Calculated properties

tetragonal Ni2IrNbTa2 (space group I4mm) was studied in LDA, where its density of states within about 0.4 eV of the Fermi level equals 0.889 states/eV per atom.

Sc5NiAl4 (space group P4/mmm) was studied in r²SCAN, where its volume equals 18.5 Å³/atom.

tetragonal RuLa3Te2 (space group I4/mmm) was studied in r²SCAN+rVV10, where its shear modulus equals 25.8 GPa, its Young's modulus equals 66.6 GPa, its Poisson ratio equals 0.29, its density equals 6.76 g/cm³, its hydrostatic bulk modulus equals 53.2 GPa and its universal anisotropy index equals 1.5.

Within r²SCAN, hexagonal CaSr2Si6 (space group P6/mmm) is found to have a resistivity times mean free path along worst axis of 31.8 ×10⁻¹⁶ Ω m².

Within PBEsol, tetragonal Mo3GeSi5 (space group I4mm) (-1% biaxial strain in the (110) plane) is found to have a density of states within about 0.2 eV of the Fermi level of 0.087 states/eV per atom, an energy relative to the unstrained cell of 4.766 meV/atom and a mean in-plane stress, positive in tension of -5.720 GPa.

Within r²SCAN+rVV10, orthorhombic AuF (space group Pnma) (at 300 K) is found to have a median speed (heat carriers along the worst direction) of 0.73 km/s and a median lifetime (heat carriers along the worst direction) of 11 ps.

tetragonal Ga2Rh2CoMnTi2 (space group P-4m2) was studied in r²SCAN, where its shear modulus equals 68.1 GPa, its Young's modulus equals 179 GPa, its Poisson ratio equals 0.32, its density equals 8.35 g/cm³, its hydrostatic bulk modulus equals 162 GPa and its universal anisotropy index equals 2.2.

tetragonal GaRh5Zr2B2 (space group P4/mbm) was studied in r²SCAN, where its states at the Fermi level equals 0.36 per eV per atom.

Within r²SCAN, Bi2SnO6 (space group P-1) is found to have a bulk modulus of 106 GPa.

the orthorhombic Nb2C (100)/cubic Ag (100) interface was studied in r²SCAN+rVV10, where its work of separation equals 2.41 J/m², its shortest distance across equals 2.53 Å and its contact potential equals -0.687 eV.

orthorhombic Ga16Mo7O48S (space group Fmmm) was studied in r²SCANh, where its volume equals 10.1 Å³/atom.

tetragonal Ni2SmAs2 (space group I4/mmm) was studied in r²SCAN, where its electrons per atom (filled shells, Sm 5d) equals 2.3, its band centre from the Fermi level (filled shells, Sm 5d) equals -3.19 eV, its electrons per atom (filled shells, Ni 3d) equals 8.9, its band centre from the Fermi level (filled shells, Ni 3d) equals -2.18 eV, its electrons per atom (filled shells, As 4s) equals 1.6 and its band centre from the Fermi level (filled shells, As 4s) equals -12.43 eV.